Computed values

r²SCAN+SOC predicts that Ca5SnS6 (C2/m) has a valence spin splitting of 0.00 meV, a valence spin splitting coefficient α of 0.00 eV Å, a conduction spin splitting of 0.00 meV and a conduction spin splitting coefficient α of 0.00 eV Å.
r²SCAN+SOC predicts that ordered RbMg0.5Cd0.5As (P-4m2) has a valence spin splitting of 0.00 meV and a conduction spin splitting of 0.00 meV.